First-principles data

With DFT-r2SCAN, we obtain for GaSn2Ge [I-42d] an electrons per atom (filled shells, Ga 4s) of 1.2, a band centre from the Fermi level (filled shells, Ga 4s) of -6.23 eV, an electrons per atom (filled shells, Ga 4p) of 2.1, a band centre from the Fermi level (filled shells, Ga 4p) of -2.62 eV, an electrons per atom (filled shells, Sn 5s) of 1.3 and a band centre from the Fermi level (filled shells, Sn 5s) of -7.19 eV.